compound; symmetry; functional; remark; result
rutile NbO₂; -; MACE-MPA-0 (machine-learned potential); -; "unit cell volume 73.36 Å³; number of atoms in the cell 6"
rhombohedral CsK₂BiF₆; R3; DFT-PBEsol; -; "cell volume V (hexagonal axes) 654.1 Å³; number of atoms in the cell 30; volume per atom 21.80 Å³"
hexagonal In₂BP₃O₁₂; P6₃/m; r2SCAN0; -; "unit-cell volume 449.6 Å³; number of formula units Z 2; volume per atom 12.49 Å³"
monoclinic AlB₂O₄F; Cm; DFT-r2SCAN; -; "unit cell volume 136.5 Å³; number of formula units Z 2"
AgAu3Bi4O8; R-3m; DFT-HSE06; -; "volume of the conventional unit cell (hexagonal axes, Z = 3) 882.3 Å³; volume per atom 18.38 Å³"
tetragonal ordered Mg₀.₄Hg₀.₆Se; I-4m2; r2SCAN+rVV10; -; "cell volume V 554.6 Å³; number of atoms in the cell 20"
tetragonal ordered Sc₀.₆₂₅Al₀.₃₇₅N; P4mm; r2SCAN+D3(BJ)-ATM; -; conventional cell volume (16 atoms) 164.5 Å³
trigonal CaNi₂LiZn₂; P-3m1; HSE03; -; "volume of the conventional unit cell 100.5 Å³; number of atoms in the cell 6"
LaSc2NC2; P-3m1; MACE-MPA-0 (machine-learned potential); -; "unit cell volume (Z = 1) 85.99 Å³; volume per atom 14.33 Å³"
Fe2CoPt; I4/mmm; PET-OMat-S (machine-learned potential); -; conventional cell volume (Z = 2) 101.5 Å³
CsCl-type ScAg; -; r2SCAN0; -; cell volume V (2 atoms) 39.96 Å³
rhombohedral Y₃C; R-3m; MACE-MPA-0 (machine-learned potential); -; "volume of the conventional unit cell (hexagonal axes) 312.2 Å³; number of formula units Z 3"
triclinic NaAgI₆; P-1; B1WC; -; "conventional cell volume 334.6 Å³; number of atoms in the cell 8"
Zr5Ge3; P63/mcm; HSE06+D3; -; "cell volume V 300.0 Å³; number of formula units Z 2"
hexagonal InVCl₃; P6₃cm; r2SCAN+rVV10; -; "unit cell volume 723.6 Å³; number of formula units Z 6"
cubic Pm₃S₄; I-43d; r2SCAN+rVV10; -; "conventional cell volume 612.1 Å³; number of atoms in the cell 28; volume per atom 21.86 Å³"
ilmenite-type NiMnO3; R-3; r2SCAN+U; -; volume of the unit cell (hexagonal axes, Z = 6) 284.1 Å³
triclinic C₁₄H₁₂BrN₅O₂; P-1; r2SCAN+rVV10; -; "unit cell volume 688.8 Å³; number of formula units Z 2; volume per atom 10.13 Å³"
tetragonal GeHf₂N₄; I-42d; DFT-PBE; -; volume of the conventional unit cell (28 atoms) 364.5 Å³
InGaSb2; I-42d; DFT-r2SCAN; -; "cell volume 509.4 Å³; number of formula units Z 4"
cubic PdSe; Fm-3m; SevenNet-l3i5 (machine-learned potential); -; "cell volume V 151.3 Å³; number of atoms in the cell 8; volume per atom 18.91 Å³"
orthorhombic CsLaSi₄; Pmmm; DFT-PBEsol; -; unit cell volume (6 atoms) 162.4 Å³
trigonal Pb₂(PF₆)F₃; P321; r2SCAN+rVV10; -; "unit cell volume 184.0 Å³; number of formula units Z 1"
rhombohedral Pd₂CuAl₄; R-3m; DFT-r2SCAN; -; cell volume V (hexagonal axes, 21 atoms) 316.2 Å³
Pb3Cd2S5; C2/m; SevenNet-l3i5 (machine-learned potential); -; unit-cell volume (20 atoms) 492.1 Å³
trigonal SrSiNbVO₈; P3; DFT-PBEsol; -; "volume of the conventional unit cell (Z = 1) 166.2 Å³; volume per atom 13.85 Å³"
tetragonal RbRh₂As₂; I4/mmm; r2SCAN+rVV10; -; cell volume V (10 atoms) 221.0 Å³
AgSc2CSn; P4/mmm; LAK; -; cell volume (5 atoms) 94.27 Å³
monoclinic GeSi₇; Pm; DFT-PBEsol; -; "conventional cell volume 162.4 Å³; number of formula units Z 1"
CrCl3; C2/m; BLYP; it relaxed far from the starting structure; "unit cell volume 702.2 Å³; number of atoms in the cell 16; volume per atom 43.89 Å³"
trigonal RbTl₂Cr₃O₁₂; P-3; r2SCAN+rVV10; -; "unit cell volume 556.2 Å³; number of formula units Z 2"
CsSnI3; Pnma; LAK; it relaxed far from the starting structure; "cell volume V 974.8 Å³; number of atoms in the cell 20; volume per atom 48.74 Å³"